{"compound": "B4P2BiSb", "space_group": "P-4m2, no. 115", "method": "r2SCAN meta-GGA", "lowest zone-center optical phonon frequency (negative if imaginary) [cm-1]": 91.55}
{"compound": "TiVF6", "space_group": "R-3", "system": "at 600 K", "method": "r²SCAN+U", "third-order anharmonic force in classically sampled thermal configurations as a percent of the harmonic force": 29, "percentage contribution of four-phonon processes to the scattering of heat-carrying phonons": 24, "percentage of lattice thermal conductivity from wave-like tunnelling": 19}
{"compound": "TaCsB2O6", "space_group": "Pmn21, no. 31", "system": "Cs vacancy defect", "method": "r²SCAN with HSE06 band edges", "remark": "further charges may be stable", "zero-phonon line for electron capture in charge state 0 [eV]": 3.63, "reorganisation energy λ for electron capture by a centre of charge 0 [eV]": 1.54, "average phonon energy ⟨ħω⟩ for electron trapping at a defect of charge 0 [meV]": 68, "classical ΔEb for nonradiative electron capture at charge 0 [eV]": 0.71, "photoluminescence peak energy for radiative recombination of a conduction-band electron with the defect in charge state 0 [eV]": 2.09, "free-to-bound emission linewidth at 300 K (electron capture in charge state 0) [eV]": 0.82}
{"compound": "TiMo2Si2C5", "space_group": "R3m", "system": "-2% biaxial strain in the (0001) plane", "method": "GGA-PBEsol", "lowest zone-center optical phonon frequency (negative if imaginary) [cm-1]": 28.74}
{"compound": "CaCr3O13P3", "space_group": "P21/m, no. 11", "method": "r²SCAN+U", "E_hull [meV atom⁻¹]": 21, "mass per unit volume [g/cm³]": 3.53}
{"compound": "Pt3Mn(0001)", "space_group": "P63/mmc, no. 194", "system": "4.5 Å thin film", "method": "HSE06 hybrid DFT", "magnetic moment [μB per atom]": 1.35}
{"compound": "BaIn2O4", "space_group": "P21/c", "method": "r2SCAN meta-GGA", "shear modulus G [GPa]": 47.2, "modulus of elasticity [GPa]": 126, "Poisson ratio": 0.33, "mass per unit volume [g/cm³]": 6.91, "bulk modulus (K) [GPa]": 124, "elastic anisotropy (universal index)": 0.70}
{"compound": "In3Y7N2(010)", "space_group": "Cmmm, no. 65", "system": "Y termination above In", "method": "r2SCAN meta-GGA", "direction-averaged surface stress (tensile positive) [N/m]": 0.4}
{"compound": "V2Nb4C3", "space_group": "P31m, no. 157", "method": "r2SCAN meta-GGA", "ρph(300 K) in the ab plane [uOhm cm]": 32.68, "phonon-induced electrical resistivity in the c direction at 300 K [uOhm cm]": 26.44, "λ": 0.209, "electronic mean free path at T = 300 K [nm]": 9.537}
{"compound": "VNb3Ta4", "space_group": "P4/mmm, no. 123", "method": "r2SCAN meta-GGA", "remark": "metallic, and in good metals electrons carry most of the heat", "electronic thermal conductivity from the Wiedemann–Franz law at 300 K [W/(m·K)]": 30, "B/G": 3.41, "longitudinal wave velocity [km/s]": 4.49, "vt [km/s]": 2.06, "Debye velocity [km/s]": 2.33, "θD [K]": 266, "minimum lattice contribution to the thermal conductivity [W/(m·K)]": 0.71}
{"compound": "Ca2NBr", "space_group": "R-3m", "system": "(0001) surface, ending in half a plane of Br over Ca, from the bulk band edges", "method": "r2SCAN meta-GGA", "surface electron affinity (EA) [eV]": 2.95}
{"compound": "AgGeSiP3", "space_group": "Cm, no. 8", "system": "Sr replacing Ag", "method": "r²SCAN with HSE06 band edges", "remark": "further charges may be stable", "transition level (+/-) above Ev [eV]": 0.10, "transition level (+/-) below Ec [eV]": 0.22}
{"compound": "La3AgGa", "space_group": "Cmcm", "method": "r2SCAN meta-GGA", "elastic stiffness constant C11 [GPa]": 66.0, "elastic stiffness constant C12 [GPa]": 30.6, "elastic stiffness constant C13 [GPa]": 25.5, "elastic stiffness constant C22 [GPa]": 41.7, "elastic stiffness constant C23 [GPa]": 30.3, "elastic stiffness constant C33 [GPa]": 68.8}
{"compound": "PmPo", "space_group": "Fm-3m, no. 225", "method": "r2SCAN meta-GGA", "remark": "without LO-TO splitting", "ω_max(Γ) [cm-1]": 125}
{"compound": "CrB-type RhTh", "method": "r2SCAN meta-GGA", "E_form [eV/atom]": -1.00, "experiment": "formation enthalpy = -232.6 kJ/mol (orthorhombic, 298 K)"}
{"compound": "TlLiS", "space_group": "P4/nmm, no. 129", "system": "Li antisite on the Tl site, growth conditions giving the lowest defect formation energy", "method": "r²SCAN+rVV10 with HSE06 band edges", "formation energy ΔEf with the Fermi level at the center of the bandgap [eV]": 0.72}
{"compound": "NbW8", "space_group": "R-3", "system": "(2-1-13) surface", "method": "r2SCAN meta-GGA", "work function φ [eV]": 4.76}
{"compound": "GaZnPO", "space_group": "P21/c, no. 14", "method": "r²SCAN+rVV10", "mass per unit volume [g/cm³]": 4.68, "decomposition energy (negative if stable) [meV atom⁻¹]": 81, "energy of cohesion [eV/atom]": 3.81}
{"compound": "amorphous gallium-germanium-tellurium (7 at.% Ga, 30 at.% Ge and 63 at.% Te)", "method": "r²SCAN with HSE06's shift", "remark": "a learned potential made the glass; this method failed a lab check: Tauc gap, between like materials", "calculated band gap energy by the Tauc method [eV]": 0.497}
{"compound": "Ga4HgAs4S", "space_group": "Cm, no. 8", "method": "HSE06 hybrid DFT", "E_form [eV/atom]": -0.43}
{"compound": "GeSiSe3", "space_group": "C2/m, no. 12", "system": "free holes", "method": "r²SCAN+SOC", "remark": "The undoped crystal's own electrons and holes change the coefficient by 10 μV/K or more up to 10¹⁸ per cm³ at 900 K, and the second set's often at heavier doping and lower temperature too. Those values hang on the gap, and on giving electrons and holes the same relaxation time. r2SCAN usually makes a gap too narrow. HSE06 gives these bands a gap of 1.55 eV", "maximum PF/τ at 300 K [×10¹⁰ W/(m K² s)]": 9.8, "maximum PF/τ at 600 K [×10¹⁰ W/(m K² s)]": 18, "maximum PF/τ at 900 K [×10¹⁰ W/(m K² s)]": 23}
{"compound": "TiAgF6", "space_group": "P-1, no. 2", "method": "r²SCAN shifted to the HSE06 gap", "refractive index at 589 nm at 39° to the c axis": 1.63, "refractive index at 589 nm at 51° to the c axis": 1.79, "n(589 nm) at 27° from the a axis": 1.81}
{"compound": "CrxMn1−xAu4 (x = 0.5)", "space_group": "I4/m, no. 87", "system": "statistically disordered mixed crystal", "method": "r2SCAN meta-GGA", "average first-neighbour Cr–Au interatomic distance [Å]": 2.88, "average first-neighbour Mn–Au interatomic distance [Å]": 2.88}
{"compound": "NiCu6Zn5", "space_group": "Immm", "method": "r2SCAN meta-GGA", "CIE 1976 lightness": 89, "color coordinate a*": 0.00, "CIE b*": 18, "chroma (C*ab)": 18}
{"compound": "MgCaLi2Cl6", "space_group": "R3, no. 146", "method": "r2SCAN meta-GGA", "K0 [GPa]": 34}
{"compound": "MgYbBaAs2", "space_group": "Cmc21, no. 36", "method": "r²SCAN+rVV10", "worst-axis resistivity scaling figure of merit ρ0 × λ [×10⁻¹⁶ Ω m²]": 655}
{"compound": "Na5TaS4Br2", "space_group": "Amm2", "method": "r²SCAN+rVV10", "average Bader volume of Na [Å³]": 10.1, "average Bader volume of Ta [Å³]": 14.7, "average Bader volume of S [Å³]": 39.4, "average Bader volume of Br [Å³]": 44.1}
{"compound": "manganese monogermanide", "space_group": "P63/mmc, no. 194", "method": "r2SCAN meta-GGA", "real part of the dielectric constant at a wavelength of 633 nm": 2.2, "imaginary relative permittivity (2nk) at 633 nm": 15}
{"compound": "Ga4Cu3MgCa2", "space_group": "P-4m2, no. 115", "method": "r2SCAN meta-GGA", "mean atomic volume [Å^3/atom]": 18.4}
{"compound": "PdRuO4", "space_group": "Cmmm", "method": "r2SCAN meta-GGA", "magnetic moment [μB per atom]": 0.00}
{"compound": "Sr3BO3P", "space_group": "P63/mmc, no. 194", "system": "P antisite on the B site, growth conditions giving the lowest defect formation energy", "method": "r²SCAN with HSE06 band edges", "remark": "further charges may be stable", "formation energy ΔEf with the Fermi level at the center of the bandgap [eV]": 0.69}
{"compound": "AlCo2Ta2As", "space_group": "I-42d, no. 122", "method": "GGA-PBEsol", "E_form [eV/atom]": -0.49}